Within r²SCAN, RbKH$_{2}$Cl$_{4}$ (#97) is found to have an E$_{hull}$ of 4 meV atom⁻¹, an atomization energy per atom of 2.87 eV/atom and a density of 2.23 g/cm^3.
Within r2SCAN+U+rVV10, K$_{2}$CoBr$_{2}$Cl$_{4}$ (#12) is found to have a Co 3d projected DOS at the Fermi level (states/eV per Co atom) of 0.17, a Br 4p projected DOS at the Fermi level (states/eV per Br atom) of 0.67 and a Cl 3p projected DOS at the Fermi level (states/eV per Cl atom) of 0.26.
Within PET-OMat-S (machine-learned potential), Be substituting for Ga in rock-salt GaN (Fm-3m) (1 in 27) is found to have an energy of substitution of -0.43 eV.
MgMnCo2C (P4/mmm) was studied in r²SCAN, where its B$_{0}$ equals 131 GPa.
V$_{Zr}^{0}$ (next to 5 Ge, 6 Pd and 4 Zr) in ZrPdGe (#11) (36 atoms per supercell) was studied in GGA-PBEsol (remark: doubtful: the average over energy may be far from the value at the Fermi level itself, and can even change the other way), where its near-Fermi-level density of states (DOS, window half-width ≈ 0.4 eV) equals 0.381 states/eV per atom.
Within optB86b-vdW, IrAg7 (Fm-3m) is found to have a near-Fermi-level density of states (DOS, window half-width ≈ 0.2 eV) of 0.401 states/eV per atom.
Mobile holes (h⁺) in Sr$_{2}$Zn$_{2}$O$_{2}$TeSe (#156) was studied in r2SCAN + SOC, where its absolute Seebeck coefficient S(T = 900 K) at doping level N = 1e+18 cm⁻³ equals 526 μV/K, its absolute Seebeck coefficient S(T = 900 K) at doping level N = 1e+19 cm⁻³ equals 328 μV/K and its absolute Seebeck coefficient S(T = 900 K) at doping level N = 1e+20 cm⁻³ equals 139 μV/K.
SmBe$_{2}$ScS$_{5}$ (#8) was studied in r2SCAN+rVV10, where its average volume per atom equals 18.1 Å3/atom.
N$_{i}^{0}$ in MnRhAsO (#129) (32-site supercell, all Δμ = 0 relative to the elemental phases) was studied in DFT-LDA (remark: doubtful: it includes the strain energy of another functional's geometry), where its defect formation enthalpy ΔH$_{f}$ equals 0.84 eV.
MgIn$_{2}$HfO$_{6}$ (#146) was studied in r²SCAN, where its modulus of rigidity (G) equals 74.2 GPa, its E-modulus equals 194 GPa, its Poisson's coefficient ν equals 0.31, its density equals 7.26 g/cm^3, its K equals 165 GPa and its universal anisotropy index (5G_V/G$_{R}$ + K$_{V}$/K$_{R}$ − 6) equals 0.18.
Within r²SCAN, agmantinite (Ag$_{2}$MnSnS$_{4}$) is found to have a total magnetic moment per atom of 0.00 Bohr magnetons per atom.
MnPd$_{3}$In$_{2}$ (#123) was studied in r²SCAN, where its number of electrons in occupied 5p states per In atom equals 2.2 and its occupied In 5p band center relative to the Fermi level equals -3.85 eV.
Within r2SCAN+rVV10, C$_{15}$H$_{7}$FO$_{2}$ (#2) is found to have a m*$_{h}$,a of 4.3 m_0 and a hole eff. mass (6° from c) of 24 m_0.
FeAl$_{2}$B$_{2}$ (#127) was studied in r²SCAN, where its R(450 nm) equals 45 %, its R(550 nm) equals 40 %, its R(633 nm) equals 44 % and its R(650 nm) equals 45 %.
BaW2O4(PO4)2 (P21/c) was studied in r²SCAN, where its number of electrons in occupied 2p states per O atom equals 4.9 and its occupied O 2p band centre relative to the VBM equals -2.41 eV.
Nb$_{3}$W$_{3}$Mo$_{2}$ (#71) was studied in r²SCAN, where its real part of the dielectric function at 633 nm equals -3.8 and its imaginary dielectric function ε$_{2}$(633 nm) equals 23.
Measurements on unstrained TaN (ε, hexagonal B35) find a band gap of 0 eV (a metal, no gap). θ-TaN (#187) ((10$\bar{1}$0) biaxial strain, ε$_{∥}$ = -3.6%, ε$_{⊥}$ = 0) was studied in revTPSS, where its calculated electronic band gap equals 0.00 eV.
P6$_{3}$/mmc AuSn(10$\bar{1}$0)/R$\bar{3}$m B$_{6}$O(10$\bar{1}$1) was studied in r2SCAN+rVV10 (remark: this method failed a lab check: work of separation), where its ideal work of separation equals 2.23 J/m².
La$_{2}$GeB$_{2}$O$_{8}$ (#60) was studied in r²SCAN, where its avg. Bader vol. (La) equals 17.9 Å^3, its avg. Bader vol. (Ge) equals 7.8 Å^3, its avg. Bader vol. (B) equals 1.2 Å^3 and its avg. Bader vol. (O) equals 13.4 Å^3.
a film of Au(111) on LaScO$_{3}$(001) was studied in r2SCAN+rVV10 with HSE06 band edges, where its n-SBH equals 3.32 eV.
Within r²SCAN, Si$_{15}$C$_{12}$N$_{4}$ (#217) is found to have an average volume per atom of 10.4 Å3/atom.
Within r²SCAN, Hf$_{2}$VIr$_{3}$ (#166) is found to have an interband ε$_{2}$ at 0.5 eV of 45, an interband ε$_{2}$ at 0.75 eV of 32, an interband ε$_{2}$ at 1 eV of 35, an interband ε$_{2}$ at 1.25 eV of 35, an interband ε$_{2}$ at 1.5 eV of 36 and an interband ε$_{2}$ at 2 eV of 30.
Within r2SCAN with HSE06 band edges, Li$_{Ca}$ in Ca$_{2}$ZnO$_{3}$ (#36) (remark: further charges may be stable) is found to have a zero-phonon line energy E$_{ZPL}$ for capture of an electron by the defect with charge 0 of 2.94 eV, a Franck–Condon shift for electron capture at charge 0 of 0.80 eV, an average phonon energy for electron capture in charge state 0 of 57 meV, a lower bound on the Huang–Rhys factor S for electron capture in charge state 0 of 14.1, a classical CC-diagram barrier to nonradiative electron trapping by a defect of charge 0 of 1.45 eV and a peak photon energy emitted if electron capture by the 0 charge state is radiative of 2.15 eV.
hR24-WB$_{3}$ was studied in r²SCAN, where its lowest optical phonon frequency at Γ (imaginary shown as negative) equals 191.8 1/cm.